Computed values

Compound	Space group	Functional	Result
Na1 O7 V3	#59	r²SCAN+U	cell volume 275.9 Å³; number of atoms in the cell 22; volume per atom 12.54 Å³
Bi2O2Se	I4/mmm	vdW-DF3-opt2	cell volume 186.7 Å³; number of atoms in the cell 10
Ba2 K2 S6 U1	#12	r²SCAN+rVV10	cell volume (Z = 2) 704.4 Å³; volume per atom 32.02 Å³
F4 Li1 Mn1	#60	PBE+U	cell volume 267.1 Å³; number of formula units Z 4
Ba1 Ni2 Zn1	#166	DFT (r2SCAN)	cell volume (hexagonal axes, 12 atoms) 247.4 Å³
C1 Mn4 N1	#43	DFT (PBEsol)	cell volume 447.7 Å³; number of formula units Z 8
Cs1 H3 Sr1	#221	SevenNet-0 (machine-learned potential)	cell volume (5 atoms) 118.4 Å³
Ga1 Ni2 Zn1	#194	DFT (r2SCAN)	cell volume (8 atoms) 101.6 Å³; volume per atom 12.70 Å³
Al1 La1 O6 Sc2	#146	DFT (r2SCAN)	cell volume (hexagonal axes, 30 atoms) 346.1 Å³
Ir1 Si1 Ti1	#62	DFT (r2SCAN)	cell volume (Z = 4) 174.0 Å³
C1 Se1 Sn2 Te5	#156	rVV10	cell volume (9 atoms) 264.8 Å³; volume per atom 29.43 Å³
Ca1 H6 Mg2	#123	DFT (r2SCAN)	cell volume 105.6 Å³; number of formula units Z 1
O8 Ti3 Zr1	#115	PET-OMat-S (machine-learned potential)	cell volume 149.2 Å³; number of formula units Z 1
Si4 Ta2 Ti1 V1	#25	PET-OMat-S (machine-learned potential)	cell volume (8 atoms) 120.6 Å³; volume per atom 15.07 Å³
Ge1 Ni4 Si3	#146	DFT (PBE)	cell volume (hexagonal axes) 287.3 Å³; number of formula units Z 3
As1 Bi1 Se3	#160	vdW-DF-C09	cell volume (hexagonal axes) 386.6 Å³; number of atoms in the cell 15
Co1 O7 P2 Sr1	#14	r²SCAN+U	cell volume 559.2 Å³; number of atoms in the cell 44
SrCaNi4Ge2	P-6m2	DFT (r2SCAN)	cell volume 145.8 Å³; number of formula units Z 1
Au1 Mg1 Pt4	#6	PET-OMAD-S (machine-learned potential)	cell volume (Z = 1) 92.49 Å³
CsFeZrF7	Cmcm	PBE+U	cell volume (40 atoms) 645.6 Å³
Hf1 S1 Se2	#11	HSE06+D3	cell volume 168.7 Å³; number of formula units Z 2
Ga1 Sn5 Sr1	#160	DFT (r2SCAN)	cell volume (hexagonal axes, 42 atoms) 1357 Å³
H2 I4 Nd1 Tb1	#187	r²SCAN+rVV10	cell volume 220.2 Å³; number of atoms in the cell 8; volume per atom 27.52 Å³
Ag4 Mg1 Sc1	#216	PET-OMat-S (machine-learned potential)	cell volume (24 atoms) 474.2 Å³; volume per atom 19.76 Å³
Hf(TeO3)2	P-3	DFT (PBE)	cell volume 195.7 Å³; number of atoms in the cell 9
Mo2 N1	#59	MS-B86bl	cell volume (Z = 2) 71.70 Å³
BaSrIn2Al2Te8	P422	PET-MAD-S 1.6+D3(BJ) (machine-learned potential)	cell volume 499.2 Å³; number of atoms in the cell 14; volume per atom 35.66 Å³
Rh5 Sc1 Ti4	#123	DFT (r2SCAN)	cell volume (Z = 1) 151.3 Å³
Ag2 Ga1 Li1	#225	PET-MAD-S 1.6 (machine-learned potential)	cell volume (Z = 4) 250.4 Å³; volume per atom 15.65 Å³
Bi2 Ca2 Cd1	#62	r²SCAN+rVV10	cell volume (Z = 4) 614.4 Å³; volume per atom 30.72 Å³
Li2 Se2 Sr1	#164	WC	cell volume (Z = 1) 114.6 Å³
Cs2 F6 Hf1	#164	r²SCAN0	cell volume 174.5 Å³; number of formula units Z 1; volume per atom 19.39 Å³